First-principles data

| formula | symmetry | method | remark | result |
|---|---|---|---|---|
| BiTiTaO<sub>6</sub> | Pna2<sub>1</sub>, orthorhombic | HSEsol | - | total magnetic moment per formula unit 0.00 μB |
| CoCu<sub>4</sub>In | F-43m, cubic | r²SCAN | not the ground state | total spin moment 2.03 μB per formula unit |
| SnHgCu₂SeS₃ | #8 | r2SCAN+rVV10 | - | magnetic moment 0.00 μB per formula unit |
| 9R-BaRuO3 | R-3m | LDA | - | magnetic moment 0.00 μB/formula unit |
| CoGa<sub>3</sub> | P4<sub>2</sub>/mnm, tetragonal | r2SCAN-L | - | total spin moment 0.00 μB/formula unit |
| CoO2 | Pbcn | r2SCAN+rVV10 | - | magnetic moment 1.00 μB/formula unit |
| Mn<sub>2</sub>ZrTiO<sub>6</sub> | R3, rhombohedral | revPBE | - | magnetic moment 0.00 μB per formula unit |
| K<sub>8</sub>Ru<sub>4</sub>Nb<sub>3</sub>SbO<sub>24</sub> | Pm-3m, cubic | r²SCAN | - | total magnetic moment 0.19 μB per formula unit |
| MgNi<sub>3</sub>Si<sub>2</sub> | Imma, orthorhombic | r²SCAN | - | total spin moment 0.00 μB/formula unit |
| ZrPt<sub>5</sub>Co<sub>2</sub> | I4/mmm, tetragonal | LDA | another spin order may be lower | net magnetic moment 4.47 μB per formula unit |
| RbFeGaAs<sub>2</sub> | I-4m2, tetragonal | r²SCAN | - | net magnetic moment 0.00 μB per formula unit |
| Cs2MnBr4 | Cmc21 | r2SCAN+U+rVV10 | the magnetic order is undecided | total spin moment 5.00 μB/formula unit |
| zincblende manganese telluride | - | SCAN | other calculations of this phase find no net moment | magnetic moment 5.0 μB per formula unit |
| PbGeO3 | R-3 | r²SCAN | - | net magnetisation per formula unit 0.00 μB |
| HfCrPt4 | Pmmm | GGA-PBEsol | not the ground state | net magnetic moment 1.88 μB/formula unit |
| KSbO<sub>2</sub> | C2/c, monoclinic | r²SCAN | - | total magnetic moment 0.00 μB/formula unit |
| copper metaborate | I-42d, tetragonal | LDA | in its own antiferromagnetic order | total spin moment 0.00 μB per formula unit |
| Mg2Al3Si5 | Pm | r²SCAN | - | net magnetisation per formula unit 0.00 μB |
| YCu<sub>2</sub>O<sub>4</sub> | I4<sub>1</sub>/a, tetragonal | GGA-PBE | - | net magnetisation per formula unit 0.00 μB |
| AgHgSCl | Pmma | r2SCAN+rVV10 | - | total magnetic moment 0.00 μB per formula unit |
| Cs4AgAlGe2Se8 | C2 | HSE06+D3 | - | total magnetic moment 0.00 μB per formula unit |
| Nb11B2N5 | Pmn21 | GGA-PBEsol | - | magnetic moment per formula unit 0.00 μB |
| Zr<sub>3</sub>NiIn<sub>2</sub> | P-3m1, trigonal | LDA | - | total spin moment 0.00 μB/formula unit |
| Sr3Cu4O8 | P21/c | r2SCAN+U | - | magnetic moment 0.00 μB per formula unit |
| Fe<sub>7</sub>Ni<sub>8</sub>Ge<sub>8</sub> | F-43m, cubic | r²SCAN | - | magnetic moment per formula unit 24.00 μB |
| PdRh<sub>2</sub>Se<sub>4</sub> | Fd-3m, cubic | r2SCAN+rVV10 | - | magnetic moment per formula unit 0.00 μB |
| La<sub>5</sub>YF<sub>18</sub> | Cm, monoclinic | r²SCAN | - | total spin moment per formula unit 0.00 μB |
| CaSc2O4 | Pnma | r2SCAN+rVV10 | - | total magnetic moment per formula unit 0.00 μB |
| RbXeBr<sub>3</sub> | P2<sub>1</sub>3, cubic | r2SCAN+rVV10 | - | magnetic moment per formula unit 0.00 μB |
| Tl<sub>2</sub>MgU<sub>2</sub>Se<sub>6</sub> | C2/m, monoclinic | r2SCAN+rVV10 | - | net magnetic moment 0.00 μB per formula unit |
| CaNi<sub>4</sub>As<sub>2</sub> | P4<sub>2</sub>/mnm, tetragonal | r²SCAN | - | magnetic moment 0.00 μB/formula unit |
| KY<sub>2</sub>FeS<sub>5</sub> | P3m1, trigonal | r²SCAN | - | net magnetic moment 0.00 μB per formula unit |